Calculated properties

Compound	Symmetry	System	Theory	Remark	Result
matlockite-type strontium fluorochloride	P4/nmm, No. 129	$\mathrm{O_{F}}$ defect, optimal growth conditions for forming the defect	r2SCAN with HSE06 band edges	-	formation energy in the +2 charge state with the Fermi level at the valence band maximum -0.93 eV; formation energy in the +1 charge state with the Fermi level at the valence band maximum -0.60 eV; formation energy in the 0 charge state with the Fermi level at the valence band maximum 1.28 eV; formation energy in the -1 charge state with the Fermi level at the valence band maximum 3.83 eV
ordered MgSn$_{0.5}$Si$_{0.5}$P$_{2}$	I-4, No. 82	$\mathrm{v_{Mg}}$ defect, Wyckoff position 2c at (0, 0.5, 0.25), growth conditions giving the defect its lowest formation energy	r2SCAN with HSE06 band edges	further charges may be stable	formation energy in the +4 charge state with the Fermi level at the valence band maximum 1.15 eV; formation energy in the +3 charge state with the Fermi level at the valence band maximum 1.16 eV; formation energy in the +2 charge state with the Fermi level at the valence band maximum 1.25 eV; formation energy in the +1 charge state with the Fermi level at the valence band maximum 2.32 eV; formation energy in the 0 charge state with the Fermi level at the valence band maximum 2.92 eV; formation energy in the -1 charge state with the Fermi level at the valence band maximum 3.70 eV
Cs(NH$_{3}$)NH$_{2}$	Pnma, No. 62	$\mathrm{v_{Cs}}$ defect, assuming phase equilibrium with the bulk decomposition products	r2SCAN with HSE06 band edges	further charges may be stable	formation energy in the 0 charge state with the Fermi level at the valence band maximum 2.08 eV; formation energy in the -1 charge state with the Fermi level at the valence band maximum 3.73 eV
silver zinc tin sulfide	I-42m, No. 121	$\mathrm{N_{S}}$ defect, optimal growth conditions for forming the defect	r2SCAN with HSE06 band edges	-	formation energy in the +1 charge state with the Fermi level at the valence band maximum 4.21 eV; formation energy in the 0 charge state with the Fermi level at the valence band maximum 3.34 eV; formation energy in the -1 charge state with the Fermi level at the valence band maximum 4.18 eV
CdGeN2	Pna21	interstitial N, in equilibrium with the phases into which the crystal would decompose	r2SCAN with HSE06 band edges	further charges may be stable	formation energy in the +1 charge state with the Fermi level at the valence band maximum 2.27 eV; formation energy in the 0 charge state with the Fermi level at the valence band maximum 4.05 eV; formation energy in the -1 charge state with the Fermi level at the valence band maximum 6.87 eV
ordered In$_{0.5}$Al$_{0.5}$Sb	R3m, No. 160	$\mathrm{Si_{Al}}$ defect, optimal growth conditions for forming the defect	r2SCAN+rVV10 with HSE06 band edges	-	formation energy in the +1 charge state with the Fermi level at the valence band maximum 0.47 eV; formation energy in the 0 charge state with the Fermi level at the valence band maximum 1.45 eV; formation energy in the -1 charge state with the Fermi level at the valence band maximum 2.62 eV; formation energy in the -2 charge state with the Fermi level at the valence band maximum 4.36 eV
ordered MoSe$_{0.5}$S$_{1.5}$	P3m1, No. 156	$\mathrm{H_{i}}$ defect, optimal growth conditions for forming the defect	r2SCAN+rVV10 with HSE06 band edges	-	formation energy in the +1 charge state with the Fermi level at the valence band maximum 1.08 eV; formation energy in the 0 charge state with the Fermi level at the valence band maximum 2.18 eV; formation energy in the -1 charge state with the Fermi level at the valence band maximum 3.58 eV
α-titanium nitride iodide	-	$\mathrm{S_{N}}$ defect, assuming phase equilibrium with the bulk decomposition products	r2SCAN+rVV10 with HSE06 band edges	further charges may be stable	formation energy in the 0 charge state with the Fermi level at the valence band maximum 1.25 eV
beta-gallium(II) sulfide	-	$\mathrm{F_{S}}$ defect, optimal growth conditions for forming the defect	r2SCAN+rVV10 with HSE06 band edges	-	formation energy in the +1 charge state with the Fermi level at the valence band maximum 0.55 eV; formation energy in the 0 charge state with the Fermi level at the valence band maximum 1.76 eV; formation energy in the -1 charge state with the Fermi level at the valence band maximum 3.13 eV
Sr$_{3}$P$_{6}$O$_{6}$N$_{8}$	P-3, No. 147	$\mathrm{v_{N}}$ defect, 6g position (0.03, 0.33, 0.39), host decomposition products as atomic reservoirs	r2SCAN with HSE06 band edges	further charges may be stable	formation energy in the +1 charge state with the Fermi level at the valence band maximum -0.79 eV; formation energy in the 0 charge state with the Fermi level at the valence band maximum 2.50 eV; formation energy in the -1 charge state with the Fermi level at the valence band maximum 5.50 eV; formation energy in the -2 charge state with the Fermi level at the valence band maximum 9.91 eV; formation energy in the -3 charge state with the Fermi level at the valence band maximum 14.92 eV
Bi$_{4}$Cu$_{4}$S$_{9}$	Pnma, No. 62	$\mathrm{P_{S}}$ defect, Wyckoff position 4c at (0.19, 0.25, 0.25), growth conditions giving the defect its lowest formation energy	r2SCAN with HSE06 band edges	further charges may be stable	formation energy in the -1 charge state with the Fermi level at the valence band maximum 1.72 eV
orthorhombic Ca$_{3}$AsN	-	$\mathrm{O_{As}}$ defect, optimal growth conditions for forming the defect	r2SCAN with HSE06 band edges	-	formation energy in the +1 charge state with the Fermi level at the valence band maximum 1.05 eV; formation energy in the 0 charge state with the Fermi level at the valence band maximum 2.17 eV; formation energy in the -1 charge state with the Fermi level at the valence band maximum 3.68 eV
Zr$_{3}$GeO$_{8}$	I-42m, No. 121	$\mathrm{v_{Zr}}$ defect, Wyckoff 4d, x = 0, y = 0.5, z = 0.25, most favourable chemical potentials for this defect	r2SCAN with HSE06 band edges	-	formation energy in the -4 charge state with the Fermi level at the valence band maximum 14.30 eV
ordered Cd$_{0.5}$Zn$_{0.5}$Se	Pmn2$_{1}$, No. 31	$\mathrm{F_{Se}}$ defect, 2a site at x = 0, y = 0.1, z = 0.61, growth conditions giving the lowest defect formation energy	r2SCAN+rVV10 with HSE06 band edges	-	formation energy in the +1 charge state with the Fermi level at the valence band maximum -0.21 eV; formation energy in the 0 charge state with the Fermi level at the valence band maximum 1.40 eV; formation energy in the -1 charge state with the Fermi level at the valence band maximum 2.63 eV
beta-indium monoselenide	-	$\mathrm{S_{Se}}$ defect, optimal growth conditions for forming the defect	r2SCAN+rVV10 with HSE06 band edges	-	formation energy in the 0 charge state with the Fermi level at the valence band maximum 0.06 eV
orthorhombic Ca2Si	Pnma	Pr on Ca's site, site 4c at 0.15 0.25 0.58, in the growth that favours it most	r2SCAN with HSE06 band edges	further charges may be stable	formation energy in the +1 charge state with the Fermi level at the valence band maximum -0.20 eV; formation energy in the 0 charge state with the Fermi level at the valence band maximum 0.51 eV
Sr$_{4}$AlNbO$_{8}$	P2$_{1}$/c, No. 14	$\mathrm{La_{Sr}}$ defect, 4e (0.21, 0.22, 0.55), under optimal growth conditions for forming this defect	r2SCAN with HSE06 band edges	further charges may be stable	formation energy in the +1 charge state with the Fermi level at the valence band maximum -3.77 eV
CdGeAsP	Cc, No. 9	$\mathrm{Ni_{Ge}}$ defect, optimal growth conditions for forming the defect	r2SCAN with HSE06 band edges	-	formation energy in the 0 charge state with the Fermi level at the valence band maximum 2.35 eV; formation energy in the -1 charge state with the Fermi level at the valence band maximum 2.44 eV; formation energy in the -2 charge state with the Fermi level at the valence band maximum 3.23 eV; formation energy in the -3 charge state with the Fermi level at the valence band maximum 4.68 eV
BaMg$_{3}$TiN$_{4}$	Cm, No. 8	$\mathrm{v_{Mg}}$ defect, 2a site at x = 0.37, y = 0, z = 0.19, growth conditions giving the lowest defect formation energy	r2SCAN with HSE06 band edges	further charges may be stable	formation energy in the -2 charge state with the Fermi level at the valence band maximum 6.77 eV
Cu$_{2}$CdGeSe$_{2}$S$_{2}$	Fmm2, No. 42	$\mathrm{N_{Se}}$ defect, optimal growth conditions for forming the defect	r2SCAN with HSE06 band edges	-	formation energy in the 0 charge state with the Fermi level at the valence band maximum 3.18 eV; formation energy in the -1 charge state with the Fermi level at the valence band maximum 3.26 eV
silver sulfite	P2$_{1}$/c, No. 14	$\mathrm{v_{Ag}}$ defect, 4e (0.07, 0.02, 0.2), under optimal growth conditions for forming this defect	r2SCAN with HSE06 band edges	further charges may be stable	formation energy in the 0 charge state with the Fermi level at the valence band maximum 0.89 eV; formation energy in the -1 charge state with the Fermi level at the valence band maximum 1.56 eV
TiSnO₃	P2₁/m	substitutional neodymium on the tin site, at the allowed chemical potentials that minimize its formation energy	r2SCAN+rVV10 with HSE06 band edges	further charges may be stable	formation energy in the 0 charge state with the Fermi level at the valence band maximum 1.90 eV
ordered Ba$_{0.25}$Sr$_{0.75}$O	Cmmm, No. 65	$\mathrm{Li_{Sr}}$ defect, Wyckoff 4f, x = 0.25, y = 0.25, z = 0.5, most favourable chemical potentials for this defect	r2SCAN with HSE06 band edges	-	formation energy in the +1 charge state with the Fermi level at the valence band maximum 1.43 eV; formation energy in the 0 charge state with the Fermi level at the valence band maximum 1.64 eV; formation energy in the -1 charge state with the Fermi level at the valence band maximum 2.36 eV
praseodymium oxytelluride	I4/mmm, No. 139	$\mathrm{O_{i}}$ defect, optimal growth conditions for forming the defect	r2SCAN with HSE06 band edges	further charges may be stable	formation energy in the 0 charge state with the Fermi level at the valence band maximum 0.97 eV; formation energy in the -2 charge state with the Fermi level at the valence band maximum 3.63 eV